Calculated properties

Li6Cu16Si7 in Fm-3m, no. 225; DFT (r2SCAN); unit cell volume (116 atoms) 1508 Å³; volume per atom 13.00 Å³
Ti2Ag in I4/mmm, no. 139; DFT (PBE); unit cell volume (6 atoms) 104.2 Å³; volume per atom 17.36 Å³
SrCrSb in P4/nmm, no. 129; DFT (r2SCAN); cell volume (6 atoms) 166.0 Å³
TaIrPtNi in Pmmm, no. 47; r2SCAN+rVV10; unit cell volume (4 atoms) 56.50 Å³
BaSrHfZrO6 in F-43m, no. 216; DFT-LDA; unit cell volume 556.5 Å³; number of formula units Z 4; volume per atom 13.91 Å³
MgLa2 in C2/c, no. 15; DFT (PBEsol); cell volume 365.9 Å³; number of formula units Z 4; volume per atom 30.50 Å³
AlB2-type molybdenum diboride; PET-OMAD-S (machine-learned potential); unit cell volume 25.89 Å³; number of formula units Z 1; volume per atom 8.631 Å³
PtLi7 in Fm-3m, no. 225; DFT (r2SCAN); cell volume V 495.5 Å³; number of atoms in the cell 32